Q: What does EAM (force field) give for orthorhombic AlCo2Ti2 [Immm] (remark: doubtful: it relaxed to a cell whose proportions differ from the given one's by over 8%)?
A: The cell volume is 153.7 Å³ and the number of formula units Z is 2.

Q: What does rVV10 give for GeHgSe2 [R3m]?
A: The volume of the conventional unit cell (hexagonal axes) is 342.5 Å³, the number of atoms in the cell is 12 and the volume per atom is 28.54 Å³.

Task: estimate the HSE06+D3 result for Tl2Cu2GeS4 [Pccm].
Answer: volume of the conventional unit cell 366.7 Å³, number of formula units Z 2 and volume per atom 20.37 Å³

Q: What does r2SCAN give for triclinic V16SnS24 [P-1]?
A: The unit cell volume is 740.1 Å³ and the number of atoms in the cell is 41.

Task: estimate the PBE+D3(BJ) result for monoclinic NbScS4 [P2/m].
Answer: volume of the conventional unit cell 118.9 Å³ and number of atoms in the cell 6

Q: What does r2SCAN give for monoclinic AlOHF2 [C2/c]?
A: The volume of the unit cell (20 atoms) is 171.0 Å³ and the volume per atom is 8.550 Å³.

Task: estimate the r2SCAN+rVV10 result for TcBr3 [R-3c].
Answer: unit cell volume (hexagonal axes) 587.3 Å³ and number of atoms in the cell 24

Task: estimate the PET-OMat-S (machine-learned potential) result for NbCo [P2/m].
Answer: cell volume 85.52 Å³ and number of atoms in the cell 6

Q: What does r2SCAN give for triclinic Pd2RbCs3Te2Se2 [P1]?
A: The unit cell volume is 351.6 Å³ and the number of atoms in the cell is 10.

Task: estimate the PBEsol result for hexagonal RhTiAs [P-62m].
Answer: unit cell volume 132.5 Å³ and number of formula units Z 3

Task: estimate the HSE06 result for BiCuW2O8 [P-1].
Answer: conventional cell volume (12 atoms) 161.9 Å³

Task: estimate the MACE-MPA-0 (machine-learned potential) result for IrBiO4 [P21/c].
Answer: unit cell volume 314.7 Å³ and number of atoms in the cell 24